Simulation summary

compound; space group; method; result
PtAlCrO6; P42nm; r2SCAN; "O 2p orbital occupancy per atom 4.9; normalized first moment of the occupied O 2p projected density of states about E_F -3.91 eV"
TiCuSiP; #129; r2SCAN; "Ti 3d orbital occupancy per atom 3.1; normalized first moment of the occupied Ti 3d projected density of states about E_F -2.59 eV; Cu 3d orbital occupancy per atom 9.7; normalized first moment of the occupied Cu 3d projected density of states about E_F -4.09 eV; Si 3p orbital occupancy per atom 2.9; normalized first moment of the occupied Si 3p projected density of states about E_F -4.43 eV"
Zr4Ru3Rh; Pmmm; r2SCAN; "Zr 4d orbital occupancy per atom 2.9; normalized first moment of the occupied Zr 4d projected density of states about E_F -3.11 eV; Ru 4d orbital occupancy per atom 7.4; normalized first moment of the occupied Ru 4d projected density of states about E_F -2.93 eV; Rh 4d orbital occupancy per atom 8.3; normalized first moment of the occupied Rh 4d projected density of states about E_F -3.42 eV"
lithium thioantimonate (Li₃SbS₄); #31; r2SCAN; "Sb 5s orbital occupancy per atom 1.3; centroid of the occupied Sb 5s PDOS (E_VBM = 0) -10.04 eV; Sb 5p orbital occupancy per atom 2.4; S 3p orbital occupancy per atom 4.9; centroid of the occupied S 3p PDOS (E_VBM = 0) -1.33 eV"
Y6Si2AsSe3; C2/m; r2SCAN; "Y 4d orbital occupancy per atom 2.0; Si 3p orbital occupancy per atom 3.3; normalized first moment of the occupied Si 3p projected density of states about E_F -1.73 eV; As 4s orbital occupancy per atom 1.5; normalized first moment of the occupied As 4s projected density of states about E_F -11.16 eV; As 4p orbital occupancy per atom 4.0"
BaCoRuO₅; #2; r2SCAN+U; "O 2p orbital occupancy per atom 5.0; centroid of the occupied O 2p PDOS (E_VBM = 0) -3.32 eV"
Zr₄CNS₂; #164; r2SCAN; "S 3p orbital occupancy per atom 4.6; normalized first moment of the occupied S 3p projected density of states about E_F -5.45 eV"
HfCd2In; P4/mmm; r2SCAN; "Hf 5d orbital occupancy per atom 3.6; normalized first moment of the occupied Hf 5d projected density of states about E_F -1.75 eV; Cd 4d orbital occupancy per atom 9.9; normalized first moment of the occupied Cd 4d projected density of states about E_F -9.21 eV; In 5s orbital occupancy per atom 1.3; normalized first moment of the occupied In 5s projected density of states about E_F -6.05 eV"